Computed values

Crystal & Symmetry & expt. & Method & Result \\
\hline
RbNH2SO3 & Pbca, No. 61 & - & DFT-r2SCAN & Rb-projected mean phonon frequency 77 1/cm; N-projected mean phonon frequency 609 1/cm; H-projected mean phonon frequency 1735 1/cm; S-projected mean phonon frequency 658 1/cm; O-projected mean phonon frequency 482 1/cm \\
orthorhombic SrGaO(BO$_{3}$) & Pccn, #56 & - & DFT-r2SCAN & Sr-projected mean phonon frequency 138 1/cm; Ga-projected mean phonon frequency 256 1/cm; B-projected mean phonon frequency 894 1/cm; O-projected mean phonon frequency 481 1/cm \\
zinc-blende InAs & F-43m, #216 & Debye temperature = 247 K (zinc blende) & r²SCAN+rVV10 & mean phonon frequency 147 1/cm; Debye characteristic temperature from the first moment of the phonon spectrum 282 K; maximum phonon gap 14 1/cm; zero-point energy correction 27.3 meV/atom; specific isochoric heat capacity c$_{v}$ at T = 298 K 0.250 J/g·K \\
W3MoSe2S6 & P3m1 & - & r²SCAN+rVV10 & W-projected mean phonon frequency 174 1/cm; Mo-projected mean phonon frequency 242 1/cm; Se-projected mean phonon frequency 209 1/cm; S-projected mean phonon frequency 328 1/cm \\